FeYTlCl6 (space group #5) by r²SCAN+U+rVV10 → effective density of states in the valence band at 300 K 7.3e+20 cm^-3, valence-band separation Ev1 − Ev2 within the VBM spin channel 0.36 eV, energy distance to the opposite-spin VBM 0.24 eV
YbTaO4 (ytterbium tantalate) (space group #13) by r²SCAN → effective density of states in the valence band at 300 K 2.5e+20 cm^-3, valence-band separation Ev1 − Ev2 within the VBM spin channel 0.00 eV, energy distance to the opposite-spin VBM 0.26 eV
TiK2CsBr6 (space group #1) by r²SCAN+U+rVV10 → effective density of states in the valence band at 300 K 5.2e+20 cm^-3, valence-band separation Ev1 − Ev2 within the VBM spin channel 1.01 eV, energy distance to the opposite-spin VBM 1.07 eV
U2AgRb2S6 (space group #12) by r²SCAN+rVV10 → effective density of states in the valence band at 300 K 4.5e+19 cm^-3, valence-band separation Ev1 − Ev2 within the VBM spin channel 0.61 eV, energy distance to the opposite-spin VBM 1.08 eV
PuCuNaS3 (space group #63) by r²SCAN → effective density of states in the valence band at 300 K 8.5e+19 cm^-3, valence-band separation Ev1 − Ev2 within the VBM spin channel 0.18 eV, energy distance to the opposite-spin VBM 0.48 eV
Pb2NpCl8 (space group C2/m) by r²SCAN+rVV10 → effective density of states in the valence band at 300 K 3.7e+20 cm^-3, valence-band separation Ev1 − Ev2 within the VBM spin channel 0.00 eV, energy distance to the opposite-spin VBM 0.69 eV
BaLa4Co5O15 (space group P-1) by r²SCAN+U → effective density of states in the valence band at 300 K 1.9e+19 cm^-3, valence-band separation Ev1 − Ev2 within the VBM spin channel 0.08 eV, energy distance to the opposite-spin VBM 0.25 eV
Ag2UV2Se6 (space group C2/m) by r²SCAN → effective density of states in the valence band at 300 K 8.3e+19 cm^-3, valence-band separation Ev1 − Ev2 within the VBM spin channel 0.23 eV, energy distance to the opposite-spin VBM 0.49 eV
Rb2KUCl8 (space group P2/m) by r²SCAN+U → effective density of states in the valence band at 300 K 8e+20 cm^-3, valence-band separation Ev1 − Ev2 within the VBM spin channel 0.07 eV, energy distance to the opposite-spin VBM 0.01 eV
NiCr(PO4)2 (space group P1) by r²SCAN+U → effective density of states in the valence band at 300 K 3.2e+20 cm^-3, valence-band separation Ev1 − Ev2 within the VBM spin channel 0.00 eV, energy distance to the opposite-spin VBM 0.16 eV
CuCoBr4 (space group I-4) by r²SCAN+U+rVV10 → effective density of states in the valence band at 300 K 1.7e+20 cm^-3, valence-band separation Ev1 − Ev2 within the VBM spin channel 0.00 eV, energy distance to the opposite-spin VBM 0.14 eV
W3Bi17O34 (space group #1) by r²SCAN+U → effective density of states in the valence band at 300 K 5.7e+20 cm^-3, valence-band separation Ev1 − Ev2 within the VBM spin channel 1.05 eV, energy distance to the opposite-spin VBM 1.07 eV
InNiF6 (space group #2) by r²SCAN+U → effective density of states in the valence band at 300 K 6e+19 cm^-3, valence-band separation Ev1 − Ev2 within the VBM spin channel 0.95 eV, energy distance to the opposite-spin VBM 0.65 eV
Cr2FeSrO8 (space group #12) by r²SCAN+U → effective density of states in the valence band at 300 K 7e+20 cm^-3, valence-band separation Ev1 − Ev2 within the VBM spin channel 1.95 eV, energy distance to the opposite-spin VBM 1.51 eV
KCoFe2Br8 (space group P1) by r²SCAN+U+rVV10 → effective density of states in the valence band at 300 K 4e+20 cm^-3, valence-band separation Ev1 − Ev2 within the VBM spin channel 0.67 eV, energy distance to the opposite-spin VBM 0.41 eV
CrCaLiF6 (space group #149) by r²SCAN+U → effective density of states in the valence band at 300 K 2.5e+21 cm^-3, valence-band separation Ev1 − Ev2 within the VBM spin channel 0.00 eV, energy distance to the opposite-spin VBM 2.33 eV
MoCuTeO6 (space group #113) by r²SCAN+rVV10 → effective density of states in the valence band at 300 K 3.2e+20 cm^-3, valence-band separation Ev1 − Ev2 within the VBM spin channel 0.00 eV, energy distance to the opposite-spin VBM 0.38 eV